DFT results

Within r2SCAN, WMoN4 in P212121 is found to have a magnetic moment of 0.00 μB/formula unit.
Within r²SCAN+rVV10, VSnO4 in Pmc21 (remark: another spin order may be lower) is found to have a magnetic moment of 1.00 μB/formula unit.
Within PBEsol, ScSe in P63/mmc is found to have a magnetic moment of 0.00 μB/formula unit.
HfTiCoIn in P4mm was studied in PBEsol, where its magnetic moment equals 0.27 μB/formula unit.